First-principles data

formula & space group & functional & average volume per atom [Å³ per atom] \\
\hline
TiRh2Al3 & P4/mmm & MACE-MPA-0 (machine-learned potential) & 14.5 \\